Computed values

| Compound | Symmetry | Theory | Switching barrier upper bound [meV/atom] | Polar well depth upper bound [meV/atom] | Ideal switching field upper bound [MV/cm] | Non-polar reference's energy above the crystal [meV/atom] |
|---|---|---|---|---|---|---|
| Ba(BF4)F | Pmn21 | r²SCAN | 196 | 196 | 126 | 196 |
| SrSi7N10 | Pc | r²SCAN | 271 | 238 | 125 | 238 |